First-principles data

| Compound | Space group | Method | Modulus of rigidity [GPa] | Young's modulus E [GPa] | ν | Crystallographic density D<sub>x</sub> [g/cm³] | Inverse volume compressibility [GPa] | Universal anisotropy index (5G_V/G<sub>R</sub> + K<sub>V</sub>/K<sub>R</sub> − 6) |
|---|---|---|---|---|---|---|---|---|
| Ru<sub>3</sub>Ta<sub>2</sub>Sc | P4/mmm | DFT-r2SCAN | 93.3 | 245 | 0.31 | 12.4 | 219 | 0.02 |